Simulation summary

Formula, Space group, System, Theory, net spin magnetization integrated over the cell [Bohr magnetons], Highest spin magnetic moment among all atomic sites [Bohr magnetons]
wurtzite-derived Mg2PN3, -, "substitutional selenium impurity at the nitrogen site (next to 2 P), 1 in 18", BEEF-vdW, 0.999, 0.152
monoclinic Cr5Te6Se2, "C2/m, No. 12", "substitutional manganese impurity at the chromium site (next to 1 Cr, 1 Se and 5 Te), 1 in 10", DFT-HSE06, 29.45, 4.024